Simulation summary

CuAuGa₂S₄ [I-4] by DFT-r2SCAN → static dielectric constant κ 13.4
B2PAs [I-42d], -3% uniaxial strain along [110] by DFT-r2SCAN (remark: doubtful) → static dielectric constant κ 9.2
cerium(III) bromide (CeBr₃) [P6₃/m] by r2SCAN+U and HSE06 → static dielectric constant κ 10.5
In2O3 [Pbcn], +1.5% biaxial strain in the (001) plane by DFT-PBEsol (remark: doubtful) → static dielectric constant κ 15.6
NaLuBi₂O₆ [R3] by r2SCAN+D3(BJ)-ATM (remark: doubtful) → static dielectric constant κ 21.0
Al₅P₃As₂ [Cm], at 2 GPa by DFT-PBEsol → static dielectric constant κ 10.8
CaPdF5 [C2/c] by r2SCAN and HSE06 → static dielectric constant κ 5.8
Ag2SO4 [I-42m] by DFT-r2SCAN → static dielectric constant κ 10.5
AgZn₂F₅ [Cmcm] by DFT-r2SCAN → static dielectric constant κ 7.9
Cu2SiSe2S [Cmc21] by DFT-r2SCAN → static dielectric constant κ 11.0
BiZn2O2(PO4) [Pnma] by DFT-r2SCAN → static dielectric constant κ 14.5
Sr₂MgS₃ [Pnma] by DFT-r2SCAN → static dielectric constant κ 11.2
Y5Ru2O12 [C2/m] by r2SCAN and HSE06 → static dielectric constant κ 15.0
Na2ScBiS4 [P2/m] by r2SCAN+D3(BJ)-ATM → static dielectric constant κ 20.7
Sc₂InAlN₄ [P2/m] by DFT-PBEsol → static dielectric constant κ 48.7
double perovskite strontium magnesium tungstate [I4/m] by DFT-r2SCAN → static dielectric constant κ 20.9
pyrite-type platinum pernitride, +2.4% isotropic strain within the (001) plane by DFT-r2SCAN (remark: doubtful) → static dielectric constant κ 23.4
BaCrSeO₆ [C2] by r2SCAN and HSE06 → static dielectric constant κ 12.6
Zn₂Al₃CrO₈ [R-3m] by r2SCAN+U and HSE06 → static dielectric constant κ 8.8
CaCrF₆ [R-3] by PBEsol+U → static dielectric constant κ 6.4
Ag₂Ga₂Te₃S [C2] by HSEsol → static dielectric constant κ 10.6
Ga₄P₃As [P3m1], +1% biaxial strain parallel to (11-20), zero out-of-plane strain by DFT-r2SCAN → static dielectric constant κ 11.8
MnTaO4 [P-1] by r2SCAN+U and HSE06 → static dielectric constant κ 20.9
CdMg₃ZnS₂Te₃ [Cm], -0.8% isotropic strain within the (001) plane by DFT-r2SCAN → static dielectric constant κ 8.6
Ca₂W₃O₈ [Cm] by r2SCAN+U → static dielectric constant κ 13.2
CdBeSSe [Pmn2₁] by DFT-PBEsol → static dielectric constant κ 9.2
ScCa₂BiO₆ [R3], applied [0001]–[11-20] shear of +1.12% by DFT-PBEsol → static dielectric constant κ 17.3
Ca₂(CO₃)F₂ [Pbcn] by DFT-r2SCAN → static dielectric constant κ 14.0
Y₂ScAg₃S₆ [P31m] by DFT-PBEsol → static dielectric constant κ 15.9
seligmannite PbCuAsS₃ by r2SCAN+D3 → static dielectric constant κ 19.5; vs measured: static permittivity 40 (seligmannite, 295 K, at 2 GHz)
CsAgMgTe₂ [I-4m2], uniaxially strained by +1.5% along [100] by DFT-PBEsol → static dielectric constant κ 10.8
MgZnS2 [P-4m2], +2% biaxial strain in the (001) plane by DFT-PBEsol → static dielectric constant κ 8.0